Within r2SCAN, La2Pd17 (R-3m) is found to have a volume of the conventional unit cell (hexagonal axes, Z = 3) of 974.7 Å³ and a volume per atom of 17.10 Å³.
Within LDA, Al4N3As (Cm, monoclinic) is found to have a unit cell volume of 202.9 Å³ and a number of atoms in the cell of 16.
Within r2SCAN, Li2Ta3N5 (C2/m) is found to have a conventional cell volume of 396.8 Å³ and a number of atoms in the cell of 40.
Within PET-MAD-S 1.6 (machine-learned potential), Zr3Ir2RhIn3 (P-62m, hexagonal) is found to have a unit cell volume of 168.9 Å³, a number of formula units Z of 1 and a volume per atom of 18.77 Å³.
Within r²SCAN+rVV10, 1T-HfS2 (P-3m1) is found to have a unit cell volume of 66.76 Å³ and a number of atoms in the cell of 3.
Hg2GeTe4 (Pc, monoclinic) was studied in r²SCAN+rVV10, where its volume of the conventional unit cell equals 456.3 Å³, its number of formula units Z equals 2 and its volume per atom equals 32.59 Å³.
GeNiSi (F-43m, cubic) was studied in PBEsol, where its conventional cell volume equals 169.8 Å³ and its number of atoms in the cell equals 12.
Zr8Rh3Ag (P4/mmm, tetragonal) was studied in r2SCAN, where its unit cell volume (12 atoms) equals 237.7 Å³.
Nb2Ga3 (P-1) was studied in r²SCAN-L, where its unit cell volume (5 atoms) equals 82.24 Å³ and its volume per atom equals 16.45 Å³.
KAlH4 (I4_1/a, tetragonal) was studied in PBE, where its conventional cell volume equals 374.6 Å³ and its number of atoms in the cell equals 24.
Within PBE, Sc3InN4 (C2/m, monoclinic) is found to have a unit cell volume of 190.6 Å³ and a number of formula units Z of 2.
Within r2SCAN, TiTaN3 (R-3, rhombohedral) is found to have a unit-cell volume (hexagonal axes) of 330.6 Å³ and a number of atoms in the cell of 30.
TlAuCdS2 (P2/c) was studied in r2SCAN, where its cell volume V equals 260.9 Å³ and its number of atoms in the cell equals 10.
Within PET-OMat-S (machine-learned potential), ordered In0.75Sc0.25N (Pm, monoclinic) is found to have a conventional cell volume (8 atoms) of 125.7 Å³ and a volume per atom of 15.72 Å³.
Within r²SCAN+rVV10, CePuBr6 (C2/m, monoclinic) is found to have a cell volume of 577.3 Å³ and a number of formula units Z of 2.
Within HSE06, Y4Se3O4 (Amm2, orthorhombic) is found to have a unit cell volume (22 atoms) of 394.5 Å³.
Within SevenNet-0+D3(BJ) (machine-learned potential), CClN (I4mm, tetragonal) is found to have a cell volume (Z = 2) of 143.2 Å³.
Within r2SCAN, MnPd3PtZn3 (Pmmm, orthorhombic) is found to have a unit cell volume of 113.8 Å³, a number of formula units Z of 1 and a volume per atom of 14.22 Å³.
Within SevenNet-l3i5 (machine-learned potential), LaHfNO2 (Pmma, orthorhombic) is found to have a conventional cell volume (Z = 2) of 143.2 Å³ and a volume per atom of 14.32 Å³.
Within SG4, HfPtAu7 (Imm2) is found to have a volume of the conventional unit cell (Z = 2) of 306.1 Å³.
Within MACE-MPA-0 (machine-learned potential), MgCu2 (Fd-3m) is found to have a volume of the unit cell (24 atoms) of 349.6 Å³.
CsHgBiF6 (P3, trigonal) was studied in SevenNet-l3i5 (machine-learned potential), where its unit cell volume (9 atoms) equals 148.8 Å³ and its volume per atom equals 16.53 Å³.
Cu3BS4 (I-42m, tetragonal) was studied in PET-OMat-S (machine-learned potential), where its volume of the conventional unit cell (16 atoms) equals 254.7 Å³.
Within rev-vdW-DF2, B2 InY (Pm-3m, cubic) is found to have a unit-cell volume (Z = 1) of 52.00 Å³.
Within SevenNet-0 (machine-learned potential), Y2TiNiO6 (P2_1/c, monoclinic) is found to have a cell volume of 229.7 Å³, a number of formula units Z of 2 and a volume per atom of 11.49 Å³.
LiTi4N5 (C2/m, monoclinic) was studied in r2SCAN, where its unit cell volume equals 186.4 Å³, its number of atoms in the cell equals 20 and its volume per atom equals 9.320 Å³.
Within r2SCAN, CrB-type YSi is found to have a cell volume V (Z = 4) of 173.8 Å³.
Within HSEsol, orthorhombic perovskite CaVO3 is found to have a volume of the unit cell of 204.2 Å³ and a number of formula units Z of 4.
CdInSbTe (R3m) was studied in LDA, where its volume of the unit cell (hexagonal axes, Z = 3) equals 395.9 Å³.
BaAg2VSe4 (I222, orthorhombic) was studied in PBEsol, where its unit cell volume equals 404.4 Å³, its number of formula units Z equals 2 and its volume per atom equals 25.27 Å³.
Within HSE06, FrPbBi (Imm2, orthorhombic) is found to have a volume of the conventional unit cell of 567.8 Å³ and a number of formula units Z of 4.
Within PBEsol, In5GaAs2Sb4 (P3m1, trigonal) is found to have a volume of the conventional unit cell of 378.5 Å³ and a number of atoms in the cell of 12.